| crystal | space group | functional | 589 nm absorption coefficient due to k-conserving transitions [per μm] | ideal solar cell efficiency η (thickness L = 0.5 μm, direct absorption) [%] |
|---|---|---|---|---|
| Ba2AlUS6 | Fm-3m | r2SCAN shifted to the HSE06 gap | 0.94 | 16.1 |
| VTl3S4 | I-43m, #217 | r2SCAN+rVV10 shifted to the HSE06 gap | 0.00 | 8.2 |